monoclinic CaP2O6 (#9) by r2SCAN meta-GGA => nearest neighbours (P–O) 1.48 Å, nearest neighbours (Ca–O) 2.29 Å
cubic Li4Cu3AcF12 (#204) by r2SCAN meta-GGA => nearest neighbours (Cu–F) 1.97 Å, nearest neighbours (Li–F) 2.00 Å, nearest neighbours (Ac–F) 2.63 Å
cubic RaEuHfSnO6 (#216) by r2SCAN meta-GGA => nearest neighbours (Sn–O) 2.07 Å, nearest neighbours (Hf–O) 2.08 Å, nearest neighbours (Eu–O) 2.93 Å, nearest neighbours (Ra–O) 2.93 Å
orthorhombic SrYRh2In4 (#38) by r2SCAN meta-GGA => nearest neighbours (Rh–In) 2.75 Å, nearest neighbours (Sr–Rh) 2.89 Å, nearest neighbours (Y–Rh) 2.89 Å
BaY2Ag3 (P4/mmm) by r2SCAN meta-GGA => nearest neighbours (Y–Ag) 3.05 Å, nearest neighbours (Ba–Ag) 3.58 Å
monoclinic CuTiTe2 (#11) by r2SCAN meta-GGA => nearest neighbours (Cu–Cu) 2.57 Å, nearest neighbours (Cu–Te) 2.61 Å, nearest neighbours (Ti–Te) 2.75 Å
cubic Fr2PtI6 (#225) by r2SCAN+rVV10 => nearest neighbours (Pt–I) 2.70 Å, nearest neighbours (Fr–I) 4.04 Å
orthorhombic Pd2NiSi (#63) by r2SCAN meta-GGA => nearest neighbours (Ni–Si) 2.30 Å, nearest neighbours (Pd–Si) 2.46 Å
orthorhombic Sr2BeO3 (#64) by r2SCAN meta-GGA => nearest neighbours (Be–O) 1.63 Å, nearest neighbours (Sr–O) 2.48 Å
monoclinic TaVCo2Ge2 (#6) by r2SCAN meta-GGA => nearest neighbours (Co–Ge) 2.34 Å, nearest neighbours (V–Co) 2.34 Å, nearest neighbours (Ta–Co) 2.43 Å
orthorhombic ScFe2In (#51) by r2SCAN meta-GGA => nearest neighbours (Fe–Fe) 2.43 Å, nearest neighbours (Sc–Fe) 2.64 Å, nearest neighbours (Fe–In) 2.75 Å
monoclinic SrCa2VCl8 (#10) by r2SCAN+U+rVV10 => nearest neighbours (V–Cl) 2.51 Å, nearest neighbours (Ca–Cl) 2.73 Å, nearest neighbours (Sr–Cl) 2.83 Å
triclinic CuSe4S2Br2 (#2) by r2SCAN+rVV10 => nearest neighbours (Se–S) 2.21 Å, nearest neighbours (Cu–Se) 2.43 Å, nearest neighbours (Cu–Br) 2.44 Å
monoclinic Sr6Au3N (#14) by r2SCAN meta-GGA => nearest neighbours (Sr–N) 2.60 Å, nearest neighbours (Sr–Au) 3.09 Å
cubic Cs2SrCaBr6 (#225) by r2SCAN+rVV10 => nearest neighbours (Ca–Br) 2.83 Å, nearest neighbours (Sr–Br) 2.95 Å, nearest neighbours (Cs–Br) 4.09 Å
Sc3Co2In3 (P-62m) by r2SCAN meta-GGA => nearest neighbours (Sc–Co) 2.75 Å, nearest neighbours (Co–In) 2.82 Å